* Li5Fe5Cr2O12 (C2): r²SCAN+U, with HSE06's ε∞ wavenumber of the highest vibrational mode at the Brillouin zone center with TO–LO splitting 690 cm⁻¹, dielectric factor 1/ε∞ − 1/ε0 in the Fröhlich coupling 0.1449